K2SrUSe4 [P2/m]; r2SCAN+rVV10; opposite-spin valence band edge below the VBM 1.08 eV; energy of the other spin channel's band edge above the conduction band minimum 0.96 eV
Ba3Cu2Ga [C2/m]; r²SCAN; volume per atom 37.9 A^3/atom